Simulation summary

CaAl2Ge2 (P-3m1) by r2SCAN + spin-orbit coupling (remark: The undoped crystal's own electrons and holes change the coefficient by 10 μV/K or more up to 10²⁰ per cm³ at 300 K, up to 10²⁰ at 600 K and up to 10²⁰ at 900 K, and the second set's often at heavier doping and lower temperature too. Those values, of which some even have their sign reversed, hang on the overlap, and on giving electrons and holes the same relaxation time. r2SCAN can close a real gap. HSE06 gives these bands no gap) -> undoped Seebeck coefficient (300 K) -50 μV/K, undoped Seebeck coefficient (600 K) -65 μV/K, undoped Seebeck coefficient (900 K) -68 μV/K
InSbSe (Cm, no. 8) by HSE06 + spin-orbit coupling -> undoped Seebeck coefficient (best conducting, 900 K) -306 μV/K, undoped Seebeck coefficient (second, 900 K) -613 μV/K, undoped Seebeck coefficient (third, 900 K) -286 μV/K
CdC10N2H8I2 (Cmmm, no. 65) by r2SCAN + spin-orbit coupling -> undoped Seebeck coefficient (900 K) 780 μV/K
TeSe2 (P2_1, no. 4) by HSE06 + spin-orbit coupling -> undoped Seebeck coefficient (best conducting, 600 K) 440 μV/K, undoped Seebeck coefficient (best conducting, 900 K) 304 μV/K, undoped Seebeck coefficient (second, 600 K) -78 μV/K, undoped Seebeck coefficient (third, 600 K) 406 μV/K, undoped Seebeck coefficient (third, 900 K) 280 μV/K
BaAu2GeTe4 (I222) by r2SCAN + spin-orbit coupling (remark: The undoped crystal's own electrons and holes change the coefficient by 10 μV/K or more up to 10¹⁹ per cm³ at 300 K, up to 10²⁰ at 600 K and up to 10²⁰ at 900 K, and the second set's often at heavier doping and lower temperature too. Those values hang on the overlap, and on giving electrons and holes the same relaxation time. r2SCAN can close a real gap. HSE06 gives these bands a gap of 0.11 eV) -> undoped Seebeck coefficient (300 K) 5 μV/K, undoped Seebeck coefficient (600 K) 8 μV/K, undoped Seebeck coefficient (900 K) 6 μV/K
ordered Ba1.5Sr0.5Ge (Ibam, no. 72) by HSE06 + spin-orbit coupling -> undoped Seebeck coefficient (a, 300 K) -216 μV/K, undoped Seebeck coefficient (a, 600 K) -100 μV/K, undoped Seebeck coefficient (a, 900 K) -42 μV/K, undoped Seebeck coefficient (b, 300 K) 22 μV/K, undoped Seebeck coefficient (b, 600 K) 56 μV/K, undoped Seebeck coefficient (b, 900 K) 10 μV/K
SnSrTe2 (P4/mmm, no. 123) by r2SCAN + spin-orbit coupling (remark: The undoped crystal's own electrons and holes change the coefficient by 10 μV/K or more up to 10¹⁸ per cm³ at 600 K and up to 10¹⁹ at 900 K, and the second set's often at heavier doping and lower temperature too. Those values hang on the gap, and on giving electrons and holes the same relaxation time. r2SCAN usually makes a gap too narrow. HSE06 gives these bands a gap of 0.50 eV) -> undoped Seebeck coefficient (300 K) 113 μV/K, undoped Seebeck coefficient (600 K) 77 μV/K, undoped Seebeck coefficient (900 K) 45 μV/K
In2ZnCu2S5 (Cm, no. 8) by HSE06 + spin-orbit coupling -> undoped Seebeck coefficient (best conducting, 600 K) -192 μV/K, undoped Seebeck coefficient (best conducting, 900 K) -152 μV/K, undoped Seebeck coefficient (second, 600 K) -773 μV/K, undoped Seebeck coefficient (second, 900 K) -528 μV/K, undoped Seebeck coefficient (third, 600 K) -1039 μV/K, undoped Seebeck coefficient (third, 900 K) -700 μV/K
HfInCuS4 (Imma, no. 74) by r2SCAN + spin-orbit coupling (remark: The undoped crystal's own electrons and holes change the coefficient by 10 μV/K or more up to 10¹⁸ per cm³ at 600 K and up to 10¹⁹ at 900 K, and the second set's often at heavier doping and lower temperature too. Those values, of which some even have their sign reversed, hang on the gap, and on giving electrons and holes the same relaxation time. r2SCAN usually makes a gap too narrow. HSE06 gives these bands a gap of 1.29 eV) -> undoped Seebeck coefficient (c, 300 K) -144 μV/K, undoped Seebeck coefficient (c, 600 K) -90 μV/K, undoped Seebeck coefficient (c, 900 K) -76 μV/K